DFT results

Compound; Symmetry; System; Theory; Remark; Result
monoclinic Mg4SnSe6; Cc; aluminum on the tin site (Al_Sn); r2SCAN+rVV10 with HSE06 band edges; -; "no. of unpaired electrons for defect charge +1 0.00; no. of unpaired electrons for defect charge 0 1; no. of unpaired electrons for defect charge -1 0.00"
HoMoC2; Pnma; -; DFT (r2SCAN); -; "Drude plasma frequency 3.31 eV; √⟨v_F²⟩ 4.05 ×10⁵ m/s; ρ·λ 20.1 ×10⁻¹⁶ Ω m²; smallest principal plasma frequency 2.77 eV; plasma frequency along the direction where it is highest 3.89 eV; resistivity–mean free path product along the best axis 15.8 ×10⁻¹⁶ Ω m²"
hexagonal AcHgTl; P63mc; -; r2SCAN+rVV10; -; "crystal density 11.65 g/cc; energy relative to competing phases -33 meV per atom; atomisation energy per atom 2.89 eV atom⁻¹; density of states at the Fermi level 0.06 per eV per atom"
orthorhombic Ni3AuN; Pmmm; -; DFT (r2SCAN); -; atomic volume 11.2 Å³ per atom
MnPd3; I4/mmm; -; DFT (r2SCAN); -; "imaginary part of the interband dielectric function at 3 eV 14; imaginary part of the interband dielectric function at 5 eV 5.7"
triclinic Dy2Co(SO4)2(TeO3)2 (001) surface; P-1; Dy termination above O, from the bulk band edges; hybrid DFT (HSE06); 4f levels left out; surface IP 7.54 eV
trigonal SrScAu2Ga2; P-3m1; -; DFT (r2SCAN); -; "average partial charge on strontium by Bader partitioning 1.44 e; average partial charge on scandium by Bader partitioning 1.62 e; average partial charge on gold by Bader partitioning -1.48 e; average partial charge on gallium by Bader partitioning -0.05 e"
monoclinic Nb8V2W; C2/m; -; DFT (r2SCAN); -; "V-site Vzz -0.55 ×10²¹ V/m²; V-site field-gradient asymmetry parameter 0.99; V quadrupolar coupling constant CQ (absolute value) 0.695 MHz; highest V NQR frequency 0.133 MHz; W-site Vzz -4.16 ×10²¹ V/m²; W-site field-gradient asymmetry parameter 0.09"